Calculated properties

## BaGeZn in P63/mmc, electrons in the conduction band
HSE06+SOC results
Seebeck coefficient at 900 K (doping 1e+18 per cm³): -1 μV/K
Seebeck coefficient at 900 K (doping 1e+21 per cm³): -32 μV/K

## rock-salt barium sulfide in Fm-3m, mobile holes (h⁺)
r2SCAN+SOC results
Seebeck coefficient at 900 K (doping 1e+18 per cm³): 843 μV/K
Seebeck coefficient at 900 K (doping 1e+19 per cm³): 645 μV/K
Seebeck coefficient at 900 K (doping 1e+20 per cm³): 448 μV/K
Seebeck coefficient at 900 K (doping 1e+21 per cm³): 258 μV/K

## Hg3S2Se in Cmc21, mobile holes (h⁺)
r2SCAN+SOC results
remark: The undoped crystal's own electrons and holes change the coefficient by 10 μV/K or more up to 10¹⁹ per cm³ at 300 K, up to 10²⁰ at 600 K and up to 10²⁰ at 900 K, and the second set's often at heavier doping and lower temperature too. Those values, of which some even have their sign reversed, hang on the gap, and on giving electrons and holes the same relaxation time. r2SCAN can close a real gap. HSE06 gives these bands a gap of 0.23 eV
Seebeck coefficient at 900 K (doping 1e+18 per cm³): -56 μV/K
Seebeck coefficient at 900 K (doping 1e+19 per cm³): -32 μV/K
Seebeck coefficient at 900 K (doping 1e+20 per cm³): 162 μV/K
Seebeck coefficient at 900 K (doping 1e+21 per cm³): 131 μV/K

## rock-salt strontium selenide in Fm-3m, electrons in the conduction band
HSE06+SOC results
Seebeck coefficient at 900 K (doping 1e+18 per cm³): -629 μV/K
Seebeck coefficient at 900 K (doping 1e+19 per cm³): -431 μV/K
Seebeck coefficient at 900 K (doping 1e+20 per cm³): -239 μV/K
Seebeck coefficient at 900 K (doping 1e+21 per cm³): -83 μV/K

## cubic rubidium hexafluorotitanate, mobile holes (h⁺)
HSE06+SOC results
remark: The holes are so heavy that they may hop rather than move in bands, which the calculation assumes
Seebeck coefficient at 900 K (doping 1e+18 per cm³): 917 μV/K
Seebeck coefficient at 900 K (doping 1e+19 per cm³): 718 μV/K
Seebeck coefficient at 900 K (doping 1e+20 per cm³): 520 μV/K
Seebeck coefficient at 900 K (doping 1e+21 per cm³): 320 μV/K

## Mo2O7Zn in P21, mobile holes (h⁺)
r2SCAN+SOC results
Seebeck coefficient at 900 K (doping 1e+18 per cm³): 778 μV/K
Seebeck coefficient at 900 K (doping 1e+19 per cm³): 579 μV/K
Seebeck coefficient at 900 K (doping 1e+20 per cm³): 380 μV/K
Seebeck coefficient at 900 K (doping 1e+21 per cm³): 178 μV/K

## Ca2NbO6Y in P21/c, mobile holes (h⁺)
HSE06+SOC results
Seebeck coefficient at 900 K (doping 1e+18 per cm³): 864 μV/K
Seebeck coefficient at 900 K (doping 1e+19 per cm³): 665 μV/K
Seebeck coefficient at 900 K (doping 1e+20 per cm³): 467 μV/K
Seebeck coefficient at 900 K (doping 1e+21 per cm³): 269 μV/K

## AsRhS in Pca21, electrons in the conduction band
r2SCAN+SOC results
remark: The undoped crystal's own electrons and holes change the coefficient by 10 μV/K or more up to 10¹⁸ per cm³ at 900 K, and the second set's often at heavier doping and lower temperature too. Those values hang on the gap, and on giving electrons and holes the same relaxation time. r2SCAN usually makes a gap too narrow. HSE06 gives these bands a gap of 1.83 eV
Seebeck coefficient at 900 K (doping 1e+18 per cm³): -768 μV/K
Seebeck coefficient at 900 K (doping 1e+19 per cm³): -602 μV/K
Seebeck coefficient at 900 K (doping 1e+20 per cm³): -406 μV/K
Seebeck coefficient at 900 K (doping 1e+21 per cm³): -223 μV/K

## BiSb3Te6 in R3m, electrons in the conduction band
r2SCAN+SOC results
remark: The undoped crystal's own electrons and holes change the coefficient by 10 μV/K or more up to 10¹⁹ per cm³ at 300 K, up to 10¹⁹ at 600 K and up to 10²⁰ at 900 K, and the second set's often at heavier doping and lower temperature too. Those values, of which some even have their sign reversed, hang on the gap, and on giving electrons and holes the same relaxation time. r2SCAN usually makes a gap too narrow. HSE06 gives these bands a gap of 0.13 eV
Seebeck coefficient at 900 K (doping 1e+18 per cm³): 43 μV/K
Seebeck coefficient at 900 K (doping 1e+20 per cm³): -98 μV/K

## sphalerite zinc selenide, mobile holes (h⁺)
r2SCAN+SOC results
Seebeck coefficient at 900 K (doping 1e+18 per cm³): 673 μV/K
Seebeck coefficient at 900 K (doping 1e+19 per cm³): 475 μV/K
Seebeck coefficient at 900 K (doping 1e+20 per cm³): 284 μV/K
Seebeck coefficient at 900 K (doping 1e+21 per cm³): 133 μV/K

## BaF2O7Si2Y2 in P-1, electrons in the conduction band
HSE06+SOC results
Seebeck coefficient at 900 K (doping 1e+18 per cm³): -617 μV/K
Seebeck coefficient at 900 K (doping 1e+19 per cm³): -420 μV/K
Seebeck coefficient at 900 K (doping 1e+20 per cm³): -234 μV/K
Seebeck coefficient at 900 K (doping 1e+21 per cm³): -104 μV/K

## Bi2Li3Sm in P-3m1, electrons in the conduction band
HSE06 hybrid DFT results
Seebeck coefficient at 900 K (doping 1e+18 per cm³): -6 μV/K
Seebeck coefficient at 900 K (doping 1e+19 per cm³): -19 μV/K
Seebeck coefficient at 900 K (doping 1e+20 per cm³): -119 μV/K
Seebeck coefficient at 900 K (doping 1e+21 per cm³): -113 μV/K

## CaPSbSrZn in Cmc21, mobile holes (h⁺)
r2SCAN+SOC results
remark: The undoped crystal's own electrons and holes change the coefficient by 10 μV/K or more up to 10¹⁸ per cm³ at 600 K and up to 10¹⁹ at 900 K, and the second set's often at heavier doping and lower temperature too. Those values hang on the gap, and on giving electrons and holes the same relaxation time. r2SCAN usually makes a gap too narrow. HSE06 gives these bands a gap of 0.61 eV
Seebeck coefficient at 900 K (doping 1e+18 per cm³): 120 μV/K
Seebeck coefficient at 900 K (doping 1e+19 per cm³): 202 μV/K
Seebeck coefficient at 900 K (doping 1e+20 per cm³): 134 μV/K

## La2ZnTi2O8 in P-4m2, holes
HSE06+SOC results
Seebeck coefficient at 900 K (doping 1e+18 per cm³): 842 μV/K
Seebeck coefficient at 900 K (doping 1e+19 per cm³): 644 μV/K
Seebeck coefficient at 900 K (doping 1e+20 per cm³): 446 μV/K
Seebeck coefficient at 900 K (doping 1e+21 per cm³): 254 μV/K

## C10H12O14Y2 in P-1, mobile holes (h⁺)
r2SCAN+SOC results
remark: The holes are so heavy that they may hop rather than move in bands, which the calculation assumes
Seebeck coefficient at 900 K (doping 1e+18 per cm³): 755 μV/K
Seebeck coefficient at 900 K (doping 1e+19 per cm³): 557 μV/K
Seebeck coefficient at 900 K (doping 1e+20 per cm³): 358 μV/K
Seebeck coefficient at 900 K (doping 1e+21 per cm³): 157 μV/K

## HoS2Tl in R-3m, electrons in the conduction band
HSE06 hybrid DFT results
Seebeck coefficient at 900 K (doping 1e+18 per cm³): -720 μV/K
Seebeck coefficient at 900 K (doping 1e+19 per cm³): -522 μV/K
Seebeck coefficient at 900 K (doping 1e+20 per cm³): -325 μV/K
Seebeck coefficient at 900 K (doping 1e+21 per cm³): -145 μV/K